When Fe5Co2Ni5 [C2/m] is calculated with PBEsol (remark: another spin order may be lower), the net moment per formula unit is 19.27 μB.
When tetragonal RhCa<sub>2</sub>SrBa [P4/mmm] is calculated with r2SCAN, the net magnetic moment per f.u. is 1.05 μ_B.
We ran rev-vdW-DF2 on MoVSe4 [P-6m2] and found that its net magnetic moment is 0.86 μB per formula unit.
We ran PBEsol on tetragonal Ni<sub>2</sub>CoTi [P4/mmm] and found that its net magnetic moment is 0.70 μB per formula unit.
We ran PBE on rhombohedral Ta<sub>4</sub>Pb<sub>3</sub>O<sub>13</sub> [R3m] and found that its total spin moment is 0.00 μB/formula unit.
We ran r2SCAN+U on CaBiFe2O6 [I4mm] and found that its magnetic moment is 0.00 μB/formula unit.
When tetragonal AlCo<sub>2</sub>Si<sub>2</sub> [P-4c2] is calculated with r2SCAN, the net moment per formula unit is 0.93 μB.
We ran r2SCAN on Bi3AsO6 [R-3m] and found that its magnetic moment is 0.00 μB/formula unit.
We ran PBEsol on orthorhombic Pt<sub>3</sub>Co<sub>2</sub> [Fmmm] (remark: doubtful: it relaxed to a cell whose proportions differ from the given one's by over 8%; another spin order may be lower) and found that its net magnetic moment per f.u. is 4.86 μ_B.
When monoclinic FeCaOS [P2<sub>1</sub>] is calculated with HISS, the magnetic moment is 0.00 μB/formula unit.
We ran HSE06 on rhombohedral TiMnH<sub>6</sub> [R-3m] (remark: another spin order may be lower) and found that its total magnetic moment per formula unit is 2.76 μB.
We ran r2SCAN on cubic Pt<sub>2</sub>Y [Fd-3m] and found that its magnetic moment is 0.00 μB per formula unit.
When Fe3Cu2Co2 [C2/m] is calculated with PBEsol+SOC (remark: another spin order may be lower), the net magnetic moment is 10.44 μB per formula unit.
When hexagonal La<sub>2</sub>PI [P6<sub>3</sub>/mmc] is calculated with r2SCAN+rVV10, the magnetic moment is 0.00 μB/formula unit.
When Sc2ZnGa [Fm-3m] is calculated with PBE, the net magnetic moment per f.u. is 0.00 μ_B.
We ran r2SCAN on Hf4Ti2TlPbB10 [Pmn21] and found that its total magnetic moment is 0.00 μB per formula unit.